- Mn₃CoSi (P2₁3, #198): r2SCAN (remark: the magnetic order is undecided) total magnetic moment per formula unit 3.42 μB
- YAgSe₂ (P4̄2₁m, #113): r2SCAN+rVV10 total magnetic moment per formula unit 0.00 μB
- Pt7SnGe2 (I4/mmm): r2SCAN total magnetic moment per formula unit 0.00 μB
- W₄Mn₃Cr₅Ge₂Si₂ (Fmm2, #42): LDA (remark: another spin order may be lower) total magnetic moment per formula unit 3.46 μB
- Ni₅B₂ (Cmmm, #65): PBEsol (remark: another spin order may be lower) total magnetic moment per formula unit 0.88 μB
- FeIr2Ni (P4/mmm): LAK (remark: other calculations of this phase find no net moment) total magnetic moment per formula unit 5.46 μB
- FeNi₂ (P3̄m1, #164): WC total magnetic moment per formula unit 3.81 μB
- La₂₁Cr₈C₁₂Sb₇ (Fm3̄m, #225): r2SCAN total magnetic moment per formula unit 1.34 μB